Calculated properties

cubic Pd₃EuB in #221 / HISS / unit cell volume (Z = 1): 81.99 Å³
rock-salt NbC in Fm-3m / PET-OMAD-S (machine-learned potential) / unit cell volume (Z = 4): 88.25 Å³